Simulation summary

Au₃Ge₅P₆ in I-43m, cubic | r2SCAN+rVV10 | shear modulus G 44 GPa | Young's modulus of elasticity 112 GPa
zircon-type YAsO₄ in I4₁/amd, tetragonal, N substitutional on O (N_O) | HSE | ε(+/0) − Ev 1.41 eV | Ec − ε(+/0) 4.70 eV | ε(0/-) − Ev 2.99 eV | Ec − ε(0/-) 3.13 eV